According to r²SCAN+U, monoclinic CeUBr2Cl4 (space group Pm, no. 6) has a total spin moment of 0.00 μB/formula unit.